Computed values

Task: estimate the DFT-PBEsol result for cubic perovskite SrFeO3.
Answer: unit cell volume 54.30 Å³ and number of atoms in the cell 5

Q: What does DFT-PBEsol give for NaIr2O6 (P-31m)?
A: The conventional cell volume (Z = 1) is 116.9 Å³.

Q: What does r2SCAN+U give for layered Li2MnO3?
A: The cell volume (Z = 4) is 197.3 Å³.

Q: What does DFT (r2SCAN) give for CsLi2SbBr6 (R-3)?
A: The unit-cell volume (hexagonal axes) is 1098 Å³, the number of formula units Z is 3 and the volume per atom is 36.60 Å³.